[r2SCAN+rVV10] CoRh2Te6 (C2/m): elastic constant (C11) = 64.4 GPa, elastic constant (C12) = 51.1 GPa, elastic constant (C13) = 37.9 GPa, elastic constant (C22) = 118 GPa, elastic constant (C23) = 44.6 GPa, elastic constant (C33) = 111 GPa
[r2SCAN] BaIrSi (Cmce): elastic constant (C11) = 84.5 GPa, elastic constant (C12) = 31.2 GPa, elastic constant (C13) = 30.9 GPa, elastic constant (C22) = 175 GPa, elastic constant (C23) = 118 GPa, elastic constant (C33) = 171 GPa
[r2SCAN] tetragonal Ti₂FeCoRh₂Al₂ (P-4m2): elastic constant (C11) = 365 GPa, elastic constant (C12) = 109 GPa, elastic constant (C13) = 131 GPa, elastic constant (C33) = 342 GPa, elastic constant (C44) = 129 GPa, elastic constant (C66) = 105 GPa
[r2SCAN] trigonal FePd₂ (P-3m1): elastic constant (C11) = 267 GPa, elastic constant (C12) = 126 GPa, elastic constant (C13) = 121 GPa, elastic constant (C33) = 314 GPa, elastic constant (C44) = 54.8 GPa, elastic constant (C14) = -24.7 GPa
[r2SCAN] La2IrO6 (P21/c): elastic constant (C11) = 101 GPa, elastic constant (C12) = 67.3 GPa, elastic constant (C13) = 42.5 GPa, elastic constant (C22) = 159 GPa, elastic constant (C23) = 79.6 GPa, elastic constant (C33) = 125 GPa
[r2SCAN] tetragonal Ba₅Al (P4/mmm): elastic constant (C11) = 21.8 GPa, elastic constant (C12) = 6.2 GPa, elastic constant (C13) = 6.0 GPa, elastic constant (C33) = 21.0 GPa, elastic constant (C44) = 7.7 GPa, elastic constant (C66) = 6.2 GPa
[r2SCAN] monoclinic Ba₂Ag₂Zn₃ (C2/m): elastic constant (C11) = 56.4 GPa, elastic constant (C12) = 24.1 GPa, elastic constant (C13) = 19.6 GPa, elastic constant (C22) = 67.6 GPa, elastic constant (C23) = 29.3 GPa, elastic constant (C33) = 63.3 GPa
[r2SCAN] rhombohedral Bi₃O₃S (R-3): elastic constant (C15) = -7.8 GPa
[r2SCAN+rVV10] La6Ga2ON (Fm-3m): elastic constant (C11) = 146 GPa, elastic constant (C12) = 37.3 GPa, elastic constant (C44) = 37.5 GPa
[r2SCAN+U] monoclinic Cu₂CoSiO₅ (C2/m): elastic constant (C11) = 207 GPa, elastic constant (C12) = 109 GPa, elastic constant (C13) = 92.5 GPa, elastic constant (C22) = 185 GPa, elastic constant (C23) = 95.5 GPa, elastic constant (C33) = 228 GPa
[r2SCAN] hexagonal CdO (P6₃mc): elastic constant (C11) = 135 GPa, elastic constant (C12) = 106 GPa, elastic constant (C13) = 90.7 GPa, elastic constant (C33) = 128 GPa, elastic constant (C44) = 15.6 GPa
[r2SCAN+U] triclinic Fe₁₀O₁₁ (P-1): elastic constant (C11) = 298 GPa, elastic constant (C12) = 133 GPa, elastic constant (C13) = 132 GPa, elastic constant (C22) = 235 GPa, elastic constant (C23) = 104 GPa, elastic constant (C33) = 235 GPa
[r2SCAN+rVV10] tetragonal AgMg₂SnSe₄ (I-42m): elastic constant (C11) = 55.1 GPa, elastic constant (C12) = 43.5 GPa, elastic constant (C13) = 43.6 GPa, elastic constant (C33) = 54.7 GPa, elastic constant (C44) = 3.5 GPa, elastic constant (C66) = 11.4 GPa
[r2SCAN] orthorhombic Zr₂Zn (Cmcm): elastic constant (C11) = 130 GPa, elastic constant (C12) = 81.6 GPa, elastic constant (C13) = 90.1 GPa, elastic constant (C22) = 169 GPa, elastic constant (C23) = 49.2 GPa, elastic constant (C33) = 158 GPa
[r2SCAN+rVV10] Li2TlPSe4 (I-42m): elastic constant (C11) = 55.5 GPa, elastic constant (C12) = 30.2 GPa, elastic constant (C13) = 19.1 GPa, elastic constant (C33) = 34.9 GPa, elastic constant (C44) = 11.8 GPa, elastic constant (C66) = 22.2 GPa
[r2SCAN+U] monoclinic NaTiO₂ (C2/m): elastic constant (C46) = -5.9 GPa
[r2SCAN+rVV10] RhBi3Te (P21/m): elastic constant (C44) = 9.1 GPa, elastic constant (C55) = 12.1 GPa, elastic constant (C66) = 3.1 GPa, elastic constant (C15) = 3.0 GPa, elastic constant (C35) = -9.9 GPa
[r2SCAN+rVV10] monoclinic C₁₃H₇Cl₂FO₂ (P2₁): elastic constant (C11) = 32.0 GPa, elastic constant (C12) = 7.3 GPa, elastic constant (C13) = 9.5 GPa, elastic constant (C22) = 14.6 GPa, elastic constant (C23) = 9.6 GPa, elastic constant (C33) = 13.7 GPa
[r2SCAN] La4IrPt (C2/m): elastic constant (C44) = 12.7 GPa, elastic constant (C55) = 10.9 GPa, elastic constant (C66) = 24.7 GPa, elastic constant (C15) = -5.9 GPa, elastic constant (C25) = -8.5 GPa, elastic constant (C35) = -0.3 GPa
[r2SCAN] orthorhombic LiCaAs (Pnma): elastic constant (C11) = 109 GPa, elastic constant (C12) = 20.7 GPa, elastic constant (C13) = 16.6 GPa, elastic constant (C22) = 111 GPa, elastic constant (C23) = 38.8 GPa, elastic constant (C33) = 58.4 GPa
[r2SCAN+rVV10] triclinic C₂₆H₃₆N₂O₂ (P-1): elastic constant (C24) = 2.1 GPa, elastic constant (C25) = -0.1 GPa, elastic constant (C26) = 0.9 GPa, elastic constant (C34) = 7.8 GPa, elastic constant (C35) = -3.9 GPa, elastic constant (C36) = 0.5 GPa
[r2SCAN] monoclinic Sc₅Ru₂ (C2/c): elastic constant (C44) = 38.4 GPa, elastic constant (C55) = 43.4 GPa, elastic constant (C66) = 18.3 GPa, elastic constant (C15) = 1.5 GPa, elastic constant (C25) = -5.0 GPa, elastic constant (C35) = 1.3 GPa
[r2SCAN+rVV10] monoclinic C₇H₆N₄Zn (C2/c): elastic constant (C46) = 0.0 GPa
[r2SCAN+rVV10] monoclinic PaCl₅ (C2/c): elastic constant (C44) = 6.4 GPa, elastic constant (C55) = 10.1 GPa, elastic constant (C66) = 4.3 GPa, elastic constant (C15) = -1.7 GPa, elastic constant (C25) = 0.7 GPa, elastic constant (C35) = -11.9 GPa